Calculations on tetragonal Tl₂CdSnS₄ (I-42m) with r2SCAN+rVV10 yield a me* in the ab plane of 0.60 m₀ and an electron effective mass along the c axis of 0.33 m₀.
Calculations on rhombohedral CaBiO₃ (R3) with r2SCAN meta-GGA yield a me* in the ab plane of 5.7 m₀ and an electron effective mass along the c axis of 3.9 m₀.
With r2SCAN+rVV10, we obtain for β-KBiP₂Se₆ an electron effective mass along the b axis of 1.9 m₀, a me* (3° from [10−1]) of 2.1 m₀ and a me* (19° from [101]) of 3.1 m₀.
Calculations on BaSr7MnTi7O24 (R3m) with r2SCAN+U yield a me* in the ab plane of 1.7 m₀ and an electron effective mass along the c axis of 1.7 m₀.
With r2SCAN+rVV10, we obtain for Sr3GeS4 (Pmn21) an electron effective mass along the b axis of 0.26 m₀ and an electron effective mass along the c axis of 0.27 m₀.
Calculations on rhombohedral NaTl₃VCl₆ (R-3m) with r2SCAN+U+rVV10 yield a me* in the ab plane of 0.55 m₀ and an electron effective mass along the c axis of 0.89 m₀.
Calculations on C13H18O2S5 (C2/c) with r2SCAN+rVV10 yield an electron effective mass along the b axis of 3.0 m₀ and an electron effective mass along the c axis of 3.8 m₀.
With r2SCAN+rVV10, we obtain for monoclinic MgSb₄Se₇ (C2/m) an electron effective mass along the b axis of 0.12 m₀, a me* (3° from [100]) of 0.17 m₀ and an effective electron mass at 3° to the ab-plane normal of 0.39 m₀.
Calculations on Cm2SiCl2 (P-3m1) with r2SCAN+rVV10 yield a me* in the ab plane of 0.23 m₀ and an electron effective mass along the c axis of 0.99 m₀.
Calculations on C30H22 (P-1) with r2SCAN+rVV10 yield a me* (6° from [10−1]) of 1.0 m₀, a conduction-band effective mass 15° off the ac-plane normal of 6.1 m₀ and an electron mass in a direction 30° away from the perpendicular to the b–c plane of 28 m₀.
Calculations on Zn3Fe3(AsO4)4 (P21/c) with r2SCAN+U yield an effective electron mass at 8° to the ab-plane normal of 0.38 m₀, an electron effective mass along the b axis of 0.40 m₀ and a me* (8° from [100]) of 0.41 m₀.
With r2SCAN+rVV10, we obtain for monoclinic Cs₃Ba₂USe₆ (C2/m) an electron effective mass along the b axis of 4.5 m₀, a me* (2° from [100]) of 11 m₀ and an effective electron mass at 2° to the ab-plane normal of 17 m₀.
Calculations on rhombohedral Rb₄CaF₆ (R-3c) with r2SCAN meta-GGA yield a me* in the ab plane of 0.54 m₀ and an electron effective mass along the c axis of 0.57 m₀.
Calculations on tetragonal AgGa₅Se₈ (P-42m) with r2SCAN+rVV10 yield a me* in the ab plane of 0.16 m₀ and an electron effective mass along the c axis of 0.20 m₀.
Calculations on monoclinic C₈H₁₂Br₂O₄ (P2₁/c) with r2SCAN+rVV10 yield a me* (15° from [100]) of 3.5 m₀, an effective electron mass at 15° to the ab-plane normal of 10 m₀ and an electron effective mass along the b axis of 18 m₀.
With r2SCAN+rVV10, we obtain for Ba4GeAs4 (P42/nmc) a me* in the ab plane of 0.53 m₀ and an electron effective mass along the c axis of 1.0 m₀.